Calculated properties

With DFT-r2SCAN, we obtain for anosovite-type N₅Ta₃ a thermal expansion at 300 K (a) of 5.0 ppm/K, a thermal expansion at 300 K (b) of 1.2 ppm/K and a thermal expansion at 300 K (c) of 5.9 ppm/K.